Computed values

| compound | space group | method | result |
|---|---|---|---|
| NiFe$_2$O$_4$ | Ima2, no. 46 | r2SCAN+U | volume of the unit cell (56 atoms) 588.6 Å³; volume per atom 10.51 Å³ |
| PbCl3 | R-3 | DFT-PBE | volume of the unit cell (hexagonal axes) 752.9 Å³; number of formula units Z 6 |
| Na2AgAsTe4 | I-4 | DFT-r2SCAN | volume of the unit cell 528.2 Å³; number of atoms in the cell 16 |
| MnPTe3 | R-3 | rev-vdW-DF2 | volume of the unit cell (hexagonal axes, 30 atoms) 737.2 Å³ |
| NaCN | Cc, no. 9 | DFT-PBEsol | volume of the unit cell (12 atoms) 194.0 Å³; volume per atom 16.17 Å³ |
| O3-LiVO$_2$ | - | DFT-HSE06 | volume of the unit cell (hexagonal axes) 106.9 Å³; number of atoms in the cell 12; volume per atom 8.910 Å³ |
| K4BeP2 | R-3m | DFT-r2SCAN | volume of the unit cell (hexagonal axes, Z = 3) 675.7 Å³ |
| Nb$_2$Rh$_2$AlSb | I-42d, no. 122 | DFT-PBEsol | volume of the unit cell (Z = 4) 440.5 Å³; volume per atom 18.35 Å³ |
| Hg$_4$MgS$_4$Se | R3m, no. 160 | DFT-r2SCAN | volume of the unit cell (hexagonal axes) 781.4 Å³; number of atoms in the cell 30 |
| CaGaAl$_2$As | P3m1, no. 156 | DFT-PBE | volume of the unit cell 112.2 Å³; number of formula units Z 1 |
| ScTi$_3$Mo$_3$ | R-3, no. 148 | DFT-r2SCAN | volume of the unit cell (hexagonal axes, 42 atoms) 703.1 Å³ |
| YbP | Fm-3m, no. 225 | DFT-PBEsol | volume of the unit cell 167.8 Å³; number of formula units Z 4 |